First-principles data

Formula, Space group, Method, Result
IrO(OH), "Pmn21, orthorhombic", r2SCAN meta-GGA, unit cell volume 67.52 Å³; number of atoms in the cell 8
yttrium cobalt telluride Y5Co2Te, "I4/mcm, tetragonal", r2SCAN meta-GGA, unit cell volume (Z = 4) 791.0 Å³; volume per atom 24.72 Å³
indium scandium nitride InSc2N3, "I4/mmm, tetragonal", DFT-LDA, unit cell volume 136.9 Å³; number of formula units Z 2; volume per atom 11.41 Å³
scandium silver hafnium telluride ScAgHfTe4, "Imma, orthorhombic", DFT (PBEsol), unit cell volume (Z = 4) 829.8 Å³; volume per atom 29.64 Å³
manganese ruthenium phosphide MnRu2P, "Fm-3m, cubic", r2SCAN meta-GGA, unit cell volume 202.1 Å³; number of atoms in the cell 16
Th2Pa2O9, P-3m1, r2SCAN meta-GGA, unit cell volume (13 atoms) 183.2 Å³; volume per atom 14.09 Å³
Mg2HgZn5S8, P3m1, r2SCAN meta-GGA, unit cell volume (16 atoms) 337.0 Å³
calcium cadmium zinc selenide CaCdZn2Se4, "Pmm2, orthorhombic", PET-OMat-S (machine-learned potential), unit cell volume 223.1 Å³; number of formula units Z 1; volume per atom 27.89 Å³